First-principles data

When Pt5AgZn6 (Cmmm) is calculated with r²SCAN, the cell volume (24 atoms) is 344.2 Å³ and the volume per atom is 14.34 Å³.
When ordered Sc0.8Ga0.2N (Immm) is calculated with GGA-PBEsol, the unit cell volume (20 atoms) is 216.8 Å³.
When TaNbNiSi2 (Cm) is calculated with r2SCAN+rVV10, the unit cell volume (Z = 2) is 139.4 Å³.
We ran vdW-DF-cx on Tl6TeS2 (P31m) and found that its cell volume V is 271.8 Å³ and its number of atoms in the cell is 9.
We ran GGA-PBEsol on NbRuCo (P63/mmc) and found that its unit cell volume is 80.49 Å³ and its number of formula units Z is 2.
When In4O4SeS (P-6m2) is calculated with r²SCAN, the unit cell volume is 153.6 Å³ and the number of atoms in the cell is 10.
We ran r²SCAN on AgZr (P-3m1) and found that its unit cell volume (Z = 2) is 81.05 Å³.
When In2Ga2P3Sb (Cmm2) is calculated with optB88-vdW, the conventional cell volume is 417.3 Å³ and the number of atoms in the cell is 16.
When Bi2ZnB2O7 (Pba2) is calculated with PBE+D3, the unit cell volume is 588.0 Å³ and the number of formula units Z is 4.
When Ba2CaWO6 (C2/m) is calculated with r²SCAN, the unit cell volume is 296.7 Å³ and the number of formula units Z is 2.
When Au2In5Sn3 (P1) is calculated with HSE06, the unit cell volume is 249.4 Å³, the number of formula units Z is 1 and the volume per atom is 24.94 Å³.
We ran r2SCAN+U on Cs2MoF6 (I4/mmm) and found that its cell volume (18 atoms) is 379.1 Å³ and its volume per atom is 21.06 Å³.